{"formula": "Zn2Ge3O8", "sg": "Cc", "xc": "r²SCAN", "magnetic moment [μB/formula unit]": 0.00}